DFT results

Within DFT-r2SCAN, monoclinic lanthanum bismuth oxide (La3BiO6) (P21/m, #11) (remark: with spin-orbit coupling) is found to have an energy relative to competing phases of 47 meV atom⁻¹. Within rev-vdW-DF2, hexagonal rhenium nitride (Re2N) (P63/mmc, #194) (remark: with spin-orbit coupling) is found to have an energy relative to competing phases of 42 meV atom⁻¹. Within DFT-r2SCAN, rhombohedral Fe-Rh-Pd compound Fe3Rh3Pd2 (R-3m, #166) is found to have an energy relative to competing phases of 113 meV atom⁻¹, a cohesive energy of 4.90 eV atom⁻¹ and a DOS at EF of 0.81 per eV per atom. Within DFT-r2SCAN, orthorhombic Hg2Mn4Sr2BaAs4 (Cmmm, #65) (remark: with spin-orbit coupling) is found to have an energy relative to competing phases of 47 meV atom⁻¹. Within r²SCAN+rVV10, CuSbTe2 (C2/m) is found to have an energy relative to competing phases of 24 meV atom⁻¹. Within DFT-r2SCAN, orthorhombic tantalum cobalt boride (Ta2CoB2) (Immm, #71) (remark: with spin-orbit coupling) is found to have an energy relative to competing phases of 31 meV atom⁻¹.